DFT results

1. Al₄SiTe₄ (I4̄): HSEsol (remark: without LO-TO splitting) highest Γ-point phonon frequency 440 cm⁻¹
2. FeAu2 (C2/m): r²SCAN number of 3d electrons per iron atom in filled states 6.6, mean energy of the filled iron 3d states measured from the Fermi level -3.17 eV, number of 5d electrons per gold atom in filled states 9.7, mean energy of the filled gold 5d states measured from the Fermi level -4.72 eV
3. Sr₀.₃₅Ca₀.₆₅WO₄ (I4₁/a), random solid solution: r²SCAN cell volume per atom 13.6 Å3/atom
4. Ti₃Cu(110) (P4/mmm), 8.1 Å film: HSE06 theoretical Eg 0.00 eV
5. MnFe₄Al₃ (P4/mmm), +2% uniaxial strain along [001], other dimensions held: HSE06 electronic DOS in a window of about ±0.2 eV centered on the Fermi energy 0.300 states/eV per atom, spin polarization around the Fermi energy -34.81 %, largest local spin magnetic moment μ_spin 4.021 μ_B, strain energy per atom 87.67 meV per atom, σ_uniaxial (tensile > 0) -2.604 GPa
6. BeGaPSe(112̄0) (R3m): r²SCAN surface energy per unit area 0.75 J m⁻²
7. HfFe4B4 (P42/nmc): r²SCAN Vzz(Hf) -13.1 ×10²¹ V/m², η of the EFG at Hf 0.05, modulus of the hafnium nuclear quadrupole coupling e²Qq/h 1065 MHz, highest Hf NQR frequency 228 MHz, Vzz(Fe) 3.23 ×10²¹ V/m², η of the EFG at Fe 0.45
8. Ba₃Al₂Ge₃ (Cmcm): r²SCAN number of 5p electrons per barium atom in filled states 5.9, mean energy of the filled barium 5p states measured from the Fermi level -14.08 eV, number of 3p electrons per aluminum atom in filled states 2.2, mean energy of the filled aluminum 3p states measured from the Fermi level -3.78 eV, number of 4s electrons per germanium atom in filled states 1.5, mean energy of the filled germanium 4s states measured from the Fermi level -8.16 eV
9. cubic TmNiSb(110)/cubic La₂Hf₂O₇(110): r2SCAN+rVV10 work of separation 0.95 J m⁻², shortest interfacial contact distance 1.98 Å, interface dipole barrier 1.59 eV
10. FrUF₆ (R3̄): r2SCAN+U shifted to the HSE06 gap index of refraction at 589 nm for light polarized perpendicular to the c-axis 1.55, index of refraction for c-polarized light (589 nm) 1.57
11. calcite-type strontium carbonate (R3̄c): r2SCAN+U E_form -2.50 eV per atom; vs experiment: SrCO3 (strontianite, Pnma): formation enthalpy = -1218.7 kJ/mol (298 K)
12. LaY4Se5 (R-3m): PBEsol electronic DOS in a window of about ±0.4 eV centered on the Fermi energy 0.494 states/eV per atom